Q: What does r2SCAN+U give for monoclinic NaNpSn2I8 (space group P2/m, #10)?
A: The formation energy per atom is -1.0 eV atom⁻¹.

Task: estimate the r2SCAN result for tetragonal NiMnN2 (space group I-42d, #122).
Answer: formation energy per atom -0.2 eV atom⁻¹

Q: What does r2SCAN give for CuAu-type CuGaSe2?
A: The formation energy per atom is -0.6 eV atom⁻¹.
Experiment gives CuGaSe2 (I-42d) a formation enthalpy of -316.6 kJ/mol.

Task: estimate the r2SCAN result for hexagonal Mg2NiIn (space group P63/mmc, #194).
Answer: formation energy per atom -0.2 eV atom⁻¹

Task: estimate the MACE-MPA-0 (machine-learned potential) result for tetragonal MgScNO (space group P4/mmm, #123).
Answer: formation energy per atom -2.3 eV atom⁻¹

Task: estimate the rVV10 result for triclinic C34H54Se2 (space group P-1, #2).
Answer: formation energy per atom -0.2 eV atom⁻¹

Task: estimate the r2SCAN+rVV10 result for trigonal Pd2TeSe6 (space group P-31m, #162).
Answer: formation energy per atom -0.2 eV atom⁻¹

Q: What does r2SCAN give for monoclinic Ga4P2SbAs (space group Cm, #8) (1/1 superlattice)?
A: The formation energy per atom is -0.4 eV atom⁻¹.

Q: What does r2SCAN+rVV10 give for Cs3Y2Br9 (space group R-3c)?
A: The formation energy per atom is -2.2 eV atom⁻¹.

Q: What does r2SCAN give for tetragonal Mo2Pd3 (space group I4/mmm, #139)?
A: The formation energy per atom is 0.0 eV atom⁻¹.

Q: What does r2SCAN give for VPtSSe3 (space group Pm) (remark: doubtful: it includes the strain energy of another functional's geometry)?
A: The formation energy per atom is -0.6 eV atom⁻¹.

Q: What does optB88-vdW give for HfCu3Se2S2 (space group Cmm2) (remark: doubtful: it includes the strain energy of another functional's geometry)?
A: The formation energy per atom is -0.6 eV atom⁻¹.